DFT results

Al4AsP3 [P-4m2] by DFT-PBEsol => elastic stiffness constant C13 63.22 GPa, elastic stiffness constant C33 122.2 GPa, elastic stiffness constant C44 57.37 GPa, Voigt-Reuss-Hill Poisson ratio ν_VRH 0.274, HV (empirical estimate) 6.667 GPa, polycrystalline longitudinal sound velocity 7.227 km/s
defect chalcopyrite Ga₂ZnTe₄ by DFT-PBEsol => elastic stiffness constant C13 26.26 GPa, elastic stiffness constant C33 55.08 GPa, elastic stiffness constant C44 29.07 GPa, Voigt-Reuss-Hill Poisson ratio ν_VRH 0.243, polycrystalline longitudinal sound velocity 3.329 km/s, polycrystalline shear wave velocity 1.939 km/s
LiSbTe₂ [R-3m, #166] by DFT (LDA) => elastic stiffness constant C13 24.64 GPa, elastic stiffness constant C33 55.68 GPa, elastic stiffness constant C44 24.73 GPa, Voigt-Reuss-Hill Poisson ratio ν_VRH 0.246, polycrystalline longitudinal sound velocity 3.415 km/s, polycrystalline shear wave velocity 1.982 km/s
CuAlIrRu [P3m1, #156] by DFT-PBEsol => elastic stiffness constant C13 139.8 GPa, elastic stiffness constant C33 392.2 GPa, elastic stiffness constant C44 89.31 GPa, isotropically averaged Drude plasma energy 4.822 eV, basal-plane Drude plasma energy ħω_p 4.818 eV, ωp ∥ c 4.829 eV
ZrHfCN [P3m1, #156] by DFT-PBEsol => elastic stiffness constant C13 108.3 GPa, elastic stiffness constant C33 547.2 GPa, elastic stiffness constant C44 128.8 GPa, isotropically averaged Drude plasma energy 4.449 eV, basal-plane Drude plasma energy ħω_p 3.725 eV, ωp ∥ c 5.624 eV
PtCu [P-6m2, #187] by DFT-PBEsol => elastic stiffness constant C13 139.8 GPa, elastic stiffness constant C33 351.4 GPa, elastic stiffness constant C44 51.43 GPa, Voigt-Reuss-Hill Poisson ratio ν_VRH 0.338, polycrystalline longitudinal sound velocity 4.596 km/s, polycrystalline shear wave velocity 2.275 km/s
ZnMgO₂ [P4/mmm, #123] by DFT-PBEsol => elastic stiffness constant C13 121.8 GPa, elastic stiffness constant C33 280.3 GPa, elastic stiffness constant C44 111.3 GPa, Voigt-Reuss-Hill Poisson ratio ν_VRH 0.266, polycrystalline longitudinal sound velocity 7.548 km/s, polycrystalline shear wave velocity 4.259 km/s
AlCuCoTi [P4mm, #99] by DFT-PBEsol => elastic stiffness constant C13 136.4 GPa, elastic stiffness constant C33 216.7 GPa, elastic stiffness constant C44 102.2 GPa, isotropically averaged Drude plasma energy 4.189 eV, basal-plane Drude plasma energy ħω_p 4.428 eV, ωp ∥ c 3.664 eV